DFT results

Q: What does HSE06 give for MgSc₂SnN₄ (space group I4̄2m)?
A: The conventional cell volume (Z = 2) is 226.9 Å³.

Task: estimate the r2SCAN result for LiNbO3-type ZnSnO3 (space group R3c).
Answer: conventional cell volume (hexagonal axes, Z = 6) 337.2 Å³

Q: What does r2SCAN give for NaCoS₂ (space group P3̄m1)?
A: The unit-cell volume (Z = 1) is 64.56 Å³.

Q: What does r2SCAN give for La2InGa3Al4 (space group Amm2)?
A: The conventional cell volume is 426.1 Å³, the number of atoms in the cell is 20 and the volume per atom is 21.30 Å³.

Q: What does PBEsol give for NbVMoAl (space group Ama2)?
A: The unit cell volume is 243.0 Å³, the number of atoms in the cell is 16 and the volume per atom is 15.19 Å³.

Task: estimate the rev-vdW-DF2 result for Zr₂TiCrS₈ (space group P3̄m1).
Answer: unit cell volume (Z = 1) 240.5 Å³

Task: estimate the r2SCAN result for TiMoPd (space group P4/nmm).
Answer: unit cell volume 92.78 Å³ and number of formula units Z 2

Task: estimate the r2SCAN result for NaAgSiF6 (space group P21212).
Answer: unit cell volume (18 atoms) 244.1 Å³

Q: What does r2SCAN give for Ir4In3Sn3 (space group P2/m)?
A: The volume of the conventional unit cell (Z = 1) is 194.7 Å³ and the volume per atom is 19.47 Å³.

Task: estimate the rigid-ion Morse (force field) result for Ca₃ZrSn₂O₉ (space group Cmmm).
Answer: unit-cell volume (30 atoms) 399.8 Å³ and volume per atom 13.33 Å³

Task: estimate the SevenNet-l3i5 (machine-learned potential) result for Ca₆CoPdTi₂O₁₂ (space group R32).
Answer: cell volume V (hexagonal axes) 831.9 Å³, number of atoms in the cell 66 and volume per atom 12.60 Å³

Q: What does r²SCAN+rVV10 give for Li₂RuTe₂ (space group P3̄m1)?
A: The unit-cell volume (5 atoms) is 99.95 Å³.

Task: estimate the PBEsol result for Pb₃SnSe₄ (space group P4/mmm).
Answer: volume of the conventional unit cell 223.2 Å³ and number of formula units Z 1

Task: estimate the r2SCAN result for BaTe₂O₆ (space group Cmcm).
Answer: volume of the conventional unit cell (Z = 4) 530.5 Å³ and volume per atom 14.74 Å³

Q: What does r2SCAN give for NaSr₂InI₆ (space group R3)?
A: The volume of the conventional unit cell (hexagonal axes) is 1360 Å³ and the number of atoms in the cell is 30.

Q: What does r2SCAN give for GeO₂ (space group I4̄2d)?
A: The unit cell volume (12 atoms) is 192.0 Å³.